We ran GGA-PBE on Co2FeS6 (space group Pnnm, #58) and found that its unit cell volume (18 atoms) is 253.3 Å³.
We ran GGA-PBEsol on AlBMn (space group C2/m, #12) and found that its cell volume V is 122.7 Å³ and its number of atoms in the cell is 12.